First-principles data

Within r²SCAN, RaMg2(AsO4)2 [R-3] is found to have an electron density of states mass of 0.42 m_e, an effective density of conduction states at 300 K of 6.9e+18 per cm³, a distance to the next conduction band of 1.73 eV, a hole mass of 3.1 m_e, a hole density of states mass of 5.0 m_e and an effective density of valence states at 300 K of 2.8e+20 per cm³. Within r²SCAN, SrMgNiH$_4$ [P2$_1$3] is found to have an electron density of states mass of 6.5 m_e, an effective density of conduction states at 300 K of 4.2e+20 per cm³, a distance to the next conduction band of 0.00 eV, a hole mass of 2.3 m_e, a hole density of states mass of 11 m_e and an effective density of valence states at 300 K of 8.7e+20 per cm³. Within r²SCAN, Ta$_2$NbO$_7$F [Cmmm] is found to have an electron density of states mass of 0.69 m_e, an effective density of conduction states at 300 K of 1.4e+19 per cm³, a distance to the next conduction band of 0.40 eV, a hole mass of 2.2 m_e, a hole density of states mass of 3.4 m_e and an effective density of valence states at 300 K of 1.6e+20 per cm³. monoclinic GaAlO$_3$ was studied in r²SCAN, where its electron density of states mass equals 0.35 m_e, its effective density of conduction states at 300 K equals 5.2e+18 per cm³, its distance to the next conduction band equals 2.21 eV, its hole mass equals 3.5 m_e, its hole density of states mass equals 4.7 m_e and its effective density of valence states at 300 K equals 2.6e+20 per cm³. Mg$_2$VO$_4$ [I4$_1$/amd] was studied in r2SCAN+U, where its electron density of states mass equals 5.8 m_e, its effective density of conduction states at 300 K equals 3.5e+20 per cm³, its distance to the next conduction band of its spin equals 0.00 eV, its distance to the conduction bottom of the other spin equals 0.88 eV, its hole mass equals 4.2 m_e and its hole density of states mass equals 3.7 m_e. Within r2SCAN+rVV10, In$_5$Cl$_9$ [R$\bar{3}$c] is found to have an electron density of states mass of 1.0 m_e, an effective density of conduction states at 300 K of 2.5e+19 per cm³, a distance to the next conduction band of 0.22 eV, a hole mass of 4.2 m_e, a hole density of states mass of 10 m_e and an effective density of valence states at 300 K of 8.1e+20 per cm³. C$_{12}$H$_9$Cl$_2$CuN$_3$S [Cc] was studied in r2SCAN+rVV10, where its electron density of states mass equals 3.3 m_e, its effective density of conduction states at 300 K equals 1.5e+20 per cm³, its distance to the next conduction band of its spin equals 0.01 eV, its distance to the conduction bottom of the other spin equals 0.96 eV, its hole mass equals 4.4 m_e and its hole density of states mass equals 4.2 m_e. Within r²SCAN, RbGdBeF$_6$ [P2$_1$/m] is found to have an electron density of states mass of 50 m_e, an effective density of conduction states at 300 K of 8.8e+21 per cm³, a distance to the next conduction band of its spin of 0.00 eV, a distance to the conduction bottom of the other spin of 1.43 eV, a hole mass of 17 m_e and a hole density of states mass of 8.8 m_e. Within r²SCAN, F6 Na2 Ru1 [P4_2/mnm] is found to have an electron density of states mass of 30 m_e, an effective density of conduction states at 300 K of 4.1e+21 per cm³, a distance to the next conduction band of its spin of 0.00 eV, a hole density of states mass of 30 m_e, an effective density of valence states at 300 K of 4.2e+21 per cm³ and a distance to the next valence band of its spin of 0.00 eV. MgScVO$_4$ [C2/m] was studied in r2SCAN+U, where its electron density of states mass equals 20 m_e, its effective density of conduction states at 300 K equals 2.2e+21 per cm³, its distance to the next conduction band of its spin equals 0.00 eV, its hole mass equals 16 m_e, its hole density of states mass equals 14 m_e and its effective density of valence states at 300 K equals 1.3e+21 per cm³. Within r²SCAN, Y$_3$AuS$_6$ [P$\bar{1}$] is found to have an electron density of states mass of 1.4 m_e, an effective density of conduction states at 300 K of 4.1e+19 per cm³, a distance to the next conduction band of 2.08 eV, a hole mass of 0.80 m_e, a hole density of states mass of 2.5 m_e and an effective density of valence states at 300 K of 1e+20 per cm³. Li5Ni3Ti2O10 [P-1] was studied in r2SCAN+U, where its electron density of states mass equals 3.0 m_e, its effective density of conduction states at 300 K equals 1.3e+20 per cm³, its distance to the next conduction band of its spin equals 2.35 eV, its distance to the conduction bottom of the other spin equals 1.87 eV, its hole mass equals 3.2 m_e and its hole density of states mass equals 5.3 m_e. Within r²SCAN, Na$_3$CeY$_2$S$_6$ [C2/m] is found to have an electron density of states mass of 1.1 m_e, an effective density of conduction states at 300 K of 3.1e+19 per cm³, a distance to the next conduction band of its spin of 0.12 eV, a distance to the conduction bottom of the other spin of 0.07 eV, a hole density of states mass of 22 m_e and an effective density of valence states at 300 K of 2.6e+21 per cm³. Rb2ZrBr2Cl4 [I4/mmm] was studied in r2SCAN+rVV10, where its electron density of states mass equals 6.9 m_e, its effective density of conduction states at 300 K equals 4.5e+20 per cm³, its distance to the next conduction band equals 0.00 eV, its hole mass equals 1.6 m_e, its hole density of states mass equals 4.2 m_e and its effective density of valence states at 300 K equals 2.1e+20 per cm³. Within r2SCAN+U, Mn(BF4)2 [Pnma] is found to have an electron density of states mass of 17 m_e, an effective density of conduction states at 300 K of 1.8e+21 per cm³, a distance to the next conduction band of its spin of 0.00 eV, a hole mass of 17 m_e, a hole density of states mass of 18 m_e and an effective density of valence states at 300 K of 1.9e+21 per cm³. Within r2SCAN+rVV10, C15H17F2NO [P-1] is found to have an electron density of states mass of 5.1 m_e, an effective density of conduction states at 300 K of 2.9e+20 per cm³, a distance to the next conduction band of 0.17 eV, a hole mass of 6.5 m_e, a hole density of states mass of 5.4 m_e and an effective density of valence states at 300 K of 3.1e+20 per cm³. Within r²SCAN, Na2C2 [Immm] is found to have an electron density of states mass of 1.4 m_e, an effective density of conduction states at 300 K of 3.9e+19 per cm³, a distance to the next conduction band of 1.49 eV, a hole mass of 2.8 m_e, a hole density of states mass of 8.7 m_e and an effective density of valence states at 300 K of 6.4e+20 per cm³. Within r2SCAN+rVV10, Ce1 Na2 Pb3 Se6 [C2/m] is found to have an electron density of states mass of 33 m_e, an effective density of conduction states at 300 K of 4.7e+21 per cm³, a distance to the next conduction band of 0.10 eV, a hole mass of 0.78 m_e, a hole density of states mass of 0.86 m_e and an effective density of valence states at 300 K of 2e+19 per cm³. Within r2SCAN+rVV10, C2I2F4 [P21/c] is found to have an electron density of states mass of 2.9 m_e, an effective density of conduction states at 300 K of 1.3e+20 per cm³, a distance to the next conduction band of 0.45 eV, a hole mass of 3.5 m_e, a hole density of states mass of 8.5 m_e and an effective density of valence states at 300 K of 6.2e+20 per cm³. Ca3Cu2O4Cl2 [I4/mmm] was studied in r²SCAN, where its electron density of states mass equals 3.3 m_e, its effective density of conduction states at 300 K equals 1.5e+20 per cm³, its distance to the next conduction band of its spin equals 0.00 eV, its hole mass equals 0.51 m_e, its hole density of states mass equals 3.0 m_e and its effective density of valence states at 300 K equals 1.3e+20 per cm³. Within r2SCAN+U+rVV10, KSn$_2$VF$_8$ [P$\bar{1}$] is found to have an electron density of states mass of 13 m_e, an effective density of conduction states at 300 K of 1.2e+21 per cm³, a distance to the next conduction band of its spin of 1.20 eV, a distance to the conduction bottom of the other spin of 0.95 eV, a hole mass of 23 m_e and a hole density of states mass of 12 m_e. Within r2SCAN+rVV10, Fr$_2$RbBr$_3$ [P$\bar{3}$m1] is found to have an electron density of states mass of 0.35 m_e, an effective density of conduction states at 300 K of 5.2e+18 per cm³, a distance to the next conduction band of 1.32 eV, a hole mass of 5.8 m_e, a hole density of states mass of 17 m_e and an effective density of valence states at 300 K of 1.8e+21 per cm³. LaThTaN$_4$ [I4mm] was studied in r²SCAN, where its electron density of states mass equals 0.91 m_e, its effective density of conduction states at 300 K equals 2.2e+19 per cm³, its distance to the next conduction band equals 0.42 eV, its hole mass equals 0.79 m_e, its hole density of states mass equals 2.7 m_e and its effective density of valence states at 300 K equals 1.1e+20 per cm³. Within r2SCAN+rVV10, Rb$_2$DyYTe$_4$ [P2/m] is found to have an electron density of states mass of 1.2 m_e, an effective density of conduction states at 300 K of 3.4e+19 per cm³, a distance to the next conduction band of 0.01 eV, a hole mass of 0.53 m_e, a hole density of states mass of 1.1 m_e and an effective density of valence states at 300 K of 2.8e+19 per cm³. C$_5$H$_8$AgBrN$_2$ [C2/c] was studied in r2SCAN+rVV10, where its electron density of states mass equals 2.2 m_e, its effective density of conduction states at 300 K equals 8e+19 per cm³, its distance to the next conduction band equals 1.09 eV, its hole mass equals 10 m_e, its hole density of states mass equals 9.7 m_e and its effective density of valence states at 300 K equals 7.5e+20 per cm³. Cs$_2$MoF$_7$ [C2/c] was studied in r2SCAN+U, where its electron density of states mass equals 22 m_e, its effective density of conduction states at 300 K equals 2.6e+21 per cm³, its distance to the next conduction band of its spin equals 0.00 eV, its distance to the conduction bottom of the other spin equals 0.59 eV, its hole density of states mass equals 20 m_e and its effective density of valence states at 300 K equals 2.3e+21 per cm³. Within r²SCAN, δ-yttrium disilicate [Pnma] is found to have an electron density of states mass of 0.49 m_e, an effective density of conduction states at 300 K of 8.5e+18 per cm³, a distance to the next conduction band of 0.46 eV, a hole mass of 4.8 m_e, a hole density of states mass of 6.8 m_e and an effective density of valence states at 300 K of 4.4e+20 per cm³. Within r2SCAN+rVV10, C6H8N2OS [P21/c] is found to have an electron density of states mass of 8.8 m_e, an effective density of conduction states at 300 K of 6.6e+20 per cm³, a distance to the next conduction band of 0.00 eV, a hole mass of 6.7 m_e, a hole density of states mass of 7.6 m_e and an effective density of valence states at 300 K of 5.3e+20 per cm³. Within r2SCAN+U, Be$_3$Fe$_4$Si$_3$O$_{12}$Se [P2] is found to have an electron density of states mass of 22 m_e, an effective density of conduction states at 300 K of 2.6e+21 per cm³, a distance to the next conduction band of its spin of 0.00 eV, a hole mass of 30 m_e, a hole density of states mass of 14 m_e and an effective density of valence states at 300 K of 1.4e+21 per cm³. Within r²SCAN, copper diphosphide [P2$_1$/c] is found to have an electron density of states mass of 1.5 m_e, an effective density of conduction states at 300 K of 4.7e+19 per cm³, a distance to the next conduction band of 0.13 eV, a hole mass of 0.56 m_e, a hole density of states mass of 2.1 m_e and an effective density of valence states at 300 K of 7.4e+19 per cm³. Y$_3$BiO$_3$ [C2/m] was studied in r²SCAN, where its electron density of states mass equals 4.2 m_e, its effective density of conduction states at 300 K equals 2.2e+20 per cm³, its distance to the next conduction band equals 0.27 eV, its hole mass equals 0.29 m_e, its hole density of states mass equals 1.3 m_e and its effective density of valence states at 300 K equals 3.7e+19 per cm³. CuGaCr4S8 [F-43m] was studied in r²SCAN, where its electron density of states mass equals 0.46 m_e, its effective density of conduction states at 300 K equals 8e+18 per cm³, its distance to the next conduction band of its spin equals 0.59 eV, its hole mass equals 2.6 m_e, its hole density of states mass equals 5.2 m_e and its effective density of valence states at 300 K equals 3e+20 per cm³.